formula & space group & system & functional & volume [Å³ per atom] \\
\hline
Pd$_3$CuGe$_2$ & No. 72 & - & r2SCAN & 14.9 \\
Sc$_4$CoCu$_3$ & No. 123 & -2.4% equibiaxial strain in (001) & LDA & 15.1 \\
GaCl$_2$I & No. 12 & at p = 6 GPa & PET-OMat-S+D3(BJ) (machine-learned potential) & 25.2 \\
Na4Np3TcN8 & R-3m & - & r2SCAN & 13.7 \\